crystal; space group; method; remark; result
C4H5ErN2O7S; #14; r²SCAN+rVV10; 4f levels left out; "ΔE_hull 89 meV atom⁻¹; crystal density 3.27 g/cm^3"
CsInAl2I8; #148; r²SCAN+rVV10; -; "ΔE_hull 12 meV atom⁻¹; cohesive energy of the solid 2.81 eV/atom; crystal density 4.20 g/cm^3; formation enthalpy with spin-orbit coupling -0.910 eV/atom"
Tl2Se3O7; P-1; r²SCAN; -; "ΔE_hull 0.0 meV atom⁻¹; cohesive energy of the solid 3.47 eV/atom; crystal density 5.56 g/cm^3; formation enthalpy with spin-orbit coupling -0.804 eV/atom"
Gd3U2O10; #8; r²SCAN+U; -; "ΔE_hull 9 meV atom⁻¹; crystal density 9.45 g/cm^3"